Within GGA-PBEsol, antiperovskite Sc3InC is found to have a ΔHf of -0.73 eV per atom.

Within GGA-PBEsol, ordered Hf1.5Ti0.5SnB2 in P3m1 is found to have a calculated density of 10.33 g/cm³ and an electronic DOS g(EF) of 0.23 per eV per atom.

Within r²SCAN, Cs2CuSbCl6 in Fm-3m is found to have a calculated density of 3.92 g/cm³, a decomposition energy ΔEd (compound minus competing phases) of 27 meV/atom and a cohesive energy per atom of 3.05 eV per atom.

Lu2PdN2 in I4/mmm was studied in r²SCAN, where its ΔHf equals -1.60 eV per atom.

Within r²SCAN, LaMg2Ag2 in I4/mmm is found to have a calculated density of 5.60 g/cm³, a decomposition energy ΔEd (compound minus competing phases) of 19 meV/atom, a cohesive energy per atom of 2.85 eV per atom and an electronic DOS g(EF) of 0.73 per eV per atom.

CsNa2YCl6 in P21 was studied in r²SCAN+rVV10, where its calculated density equals 2.87 g/cm³, its decomposition energy ΔEd (compound minus competing phases) equals 42 meV/atom and its cohesive energy per atom equals 3.94 eV per atom.

MoSI in F-43m was studied in HSE06 with spin-orbit coupling, where its offset of the lowest direct bandgap above the fundamental bandgap (HSE06 hybrid functional with spin–orbit interaction) equals 0.18 eV and its SOC-induced band gap narrowing (HSE06) equals 0.05 eV.

Within LDA, rock-salt ScSe in Fm-3m (remark: without LO-TO splitting) is found to have a highest-frequency Γ mode without LO–TO splitting of 257 cm-1.

NaPb2NdS4 in Cmmm was studied in HSE (remark: 4f levels left out), where its computed lowest direct bandgap equals 1.47 eV.

Within r²SCAN, Hf3N4 in C2/m is found to have a computed lowest direct bandgap of 1.33 eV. In the lab, Hf3N4 (cubic Th3P4 type, I-43d) shows a band gap of 1.8 eV (nearly direct; spectroscopy combined with theory, soft X-ray spectroscopy).

NbFeB in P-62m was studied in r²SCAN, where its hyperbolic bandwidth equals 0.00 eV, its CIE 1976 a,b chroma equals 1, its L* colour parameter equals 78, its redness (a*) equals 0.00, its colour coordinate b* equals -1 and its lowest plasma energy ħω_p over all polarisations equals 1.76 eV.

Within r²SCAN+D4 with independent particles and HSE06's gap, ZnTe4Cl4 in I-4 is found to have a polarization anisotropy of the absorption onset of 0.33 eV.